[r2SCAN+U] monoclinic GaWMoO6 (Pc): molar heat capacity at constant volume at 50 K = 18.0 J/(mol K), molar heat capacity at constant volume at 100 K = 60.3 J/(mol K), molar heat capacity at constant volume at 200 K = 128.7 J/(mol K), molar heat capacity at constant volume at 298 K = 166.5 J/(mol K), molar heat capacity at constant volume at 600 K = 206.1 J/(mol K), molar heat capacity at constant volume at 1000 K = 217.8 J/(mol K)
[DFT-r2SCAN] monoclinic Y6N5 (C2/m): molar heat capacity at constant volume at 50 K = 32 J/(mol K), molar heat capacity at constant volume at 100 K = 106 J/(mol K), molar heat capacity at constant volume at 200 K = 196 J/(mol K), molar heat capacity at constant volume at 298 K = 233 J/(mol K), molar heat capacity at constant volume at 600 K = 263 J/(mol K), molar heat capacity at constant volume at 1000 K = 271 J/(mol K)
[DFT-r2SCAN] BaAgCrSe3 (P21/m): molar heat capacity at constant volume at 50 K = 63.0 J/(mol K), molar heat capacity at constant volume at 100 K = 111.6 J/(mol K), molar heat capacity at constant volume at 200 K = 138.0 J/(mol K), molar heat capacity at constant volume at 298 K = 144.0 J/(mol K), molar heat capacity at constant volume at 600 K = 148.2 J/(mol K), molar heat capacity at constant volume at 1000 K = 149.4 J/(mol K)
[DFT-r2SCAN] tetragonal La2CuN2F2 (I4/mmm): molar heat capacity at constant volume at 50 K = 30.8 J/(mol K), molar heat capacity at constant volume at 100 K = 82.6 J/(mol K), molar heat capacity at constant volume at 200 K = 134.4 J/(mol K), molar heat capacity at constant volume at 298 K = 153.3 J/(mol K), molar heat capacity at constant volume at 600 K = 168.7 J/(mol K), molar heat capacity at constant volume at 1000 K = 172.2 J/(mol K)
[DFT-r2SCAN] NdSeF (P4/nmm): molar heat capacity at constant volume at 50 K = 19.8 J/(mol K), molar heat capacity at constant volume at 100 K = 46.2 J/(mol K), molar heat capacity at constant volume at 200 K = 64.8 J/(mol K), molar heat capacity at constant volume at 298 K = 69.9 J/(mol K), molar heat capacity at constant volume at 600 K = 73.5 J/(mol K), molar heat capacity at constant volume at 1000 K = 74.4 J/(mol K)
[DFT-r2SCAN] rhombohedral CaSnN2 (R-3m): molar heat capacity at constant volume at 50 K = 8.8 J/(mol K), molar heat capacity at constant volume at 100 K = 30.8 J/(mol K), molar heat capacity at constant volume at 200 K = 63.2 J/(mol K), molar heat capacity at constant volume at 298 K = 79.2 J/(mol K), molar heat capacity at constant volume at 600 K = 94.0 J/(mol K), molar heat capacity at constant volume at 1000 K = 97.6 J/(mol K)
[DFT-r2SCAN] hexagonal Ti2Sn (P6_3/mmc): molar heat capacity at constant volume at 50 K = 16.5 J/(mol K), molar heat capacity at constant volume at 100 K = 43.2 J/(mol K), molar heat capacity at constant volume at 200 K = 63.9 J/(mol K), molar heat capacity at constant volume at 298 K = 69.6 J/(mol K), molar heat capacity at constant volume at 600 K = 73.5 J/(mol K), molar heat capacity at constant volume at 1000 K = 74.4 J/(mol K)
[DFT-r2SCAN] tetragonal K2MgV2O7 (P4_2/mnm): molar heat capacity at constant volume at 50 K = 59 J/(mol K), molar heat capacity at constant volume at 100 K = 119 J/(mol K), molar heat capacity at constant volume at 200 K = 187 J/(mol K), molar heat capacity at constant volume at 298 K = 226 J/(mol K), molar heat capacity at constant volume at 600 K = 272 J/(mol K), molar heat capacity at constant volume at 1000 K = 289 J/(mol K)
[r2SCAN+U] tetragonal Sr2NiSbO6 (I4/m): molar heat capacity at constant volume at 50 K = 32 J/(mol K), molar heat capacity at constant volume at 100 K = 92 J/(mol K), molar heat capacity at constant volume at 200 K = 167 J/(mol K), molar heat capacity at constant volume at 298 K = 202 J/(mol K), molar heat capacity at constant volume at 600 K = 235 J/(mol K), molar heat capacity at constant volume at 1000 K = 244 J/(mol K)
[DFT-r2SCAN] monoclinic NdP5 (P2_1/m): molar heat capacity at constant volume at 50 K = 27.6 J/(mol K), molar heat capacity at constant volume at 100 K = 64.8 J/(mol K), molar heat capacity at constant volume at 200 K = 108.6 J/(mol K), molar heat capacity at constant volume at 298 K = 127.2 J/(mol K), molar heat capacity at constant volume at 600 K = 143.4 J/(mol K), molar heat capacity at constant volume at 1000 K = 147.6 J/(mol K)
[r2SCAN+rVV10] triclinic MnIn2SeS3 (P1): molar heat capacity at constant volume at 50 K = 55.3 J/(mol K), molar heat capacity at constant volume at 100 K = 102.2 J/(mol K), molar heat capacity at constant volume at 200 K = 147.0 J/(mol K), molar heat capacity at constant volume at 298 K = 161.0 J/(mol K), molar heat capacity at constant volume at 600 K = 170.8 J/(mol K), molar heat capacity at constant volume at 1000 K = 173.6 J/(mol K)
[r2SCAN+rVV10] hexagonal ordered In0.25Al0.75Te (P6_3mc): molar heat capacity at constant volume at 50 K = 19.6 J/(mol K), molar heat capacity at constant volume at 100 K = 32.2 J/(mol K), molar heat capacity at constant volume at 200 K = 43.0 J/(mol K), molar heat capacity at constant volume at 298 K = 46.4 J/(mol K), molar heat capacity at constant volume at 600 K = 49.0 J/(mol K), molar heat capacity at constant volume at 1000 K = 49.6 J/(mol K)
[DFT-r2SCAN] monoclinic Ba2YCu5S6 (C2/m): molar heat capacity at constant volume at 50 K = 118 J/(mol K), molar heat capacity at constant volume at 100 K = 224 J/(mol K), molar heat capacity at constant volume at 200 K = 304 J/(mol K), molar heat capacity at constant volume at 298 K = 328 J/(mol K), molar heat capacity at constant volume at 600 K = 343 J/(mol K), molar heat capacity at constant volume at 1000 K = 347 J/(mol K)
[r2SCAN+rVV10] K2PdP2 (Cmcm): molar heat capacity at constant volume at 50 K = 46.0 J/(mol K), molar heat capacity at constant volume at 100 K = 82.0 J/(mol K), molar heat capacity at constant volume at 200 K = 108.0 J/(mol K), molar heat capacity at constant volume at 298 K = 116.0 J/(mol K), molar heat capacity at constant volume at 600 K = 122.5 J/(mol K), molar heat capacity at constant volume at 1000 K = 124.0 J/(mol K)
[DFT-r2SCAN] Ca3Cu2Zn2P4 (P-3m1): molar heat capacity at constant volume at 50 K = 58 J/(mol K), molar heat capacity at constant volume at 100 K = 152 J/(mol K), molar heat capacity at constant volume at 200 K = 229 J/(mol K), molar heat capacity at constant volume at 298 K = 252 J/(mol K), molar heat capacity at constant volume at 600 K = 268 J/(mol K), molar heat capacity at constant volume at 1000 K = 272 J/(mol K)
[DFT-r2SCAN] tetragonal KTl(CN)4 (I4_1/a): molar heat capacity at constant volume at 50 K = 73 J/(mol K), molar heat capacity at constant volume at 100 K = 128 J/(mol K), molar heat capacity at constant volume at 200 K = 181 J/(mol K), molar heat capacity at constant volume at 298 K = 199 J/(mol K), molar heat capacity at constant volume at 600 K = 216 J/(mol K), molar heat capacity at constant volume at 1000 K = 229 J/(mol K)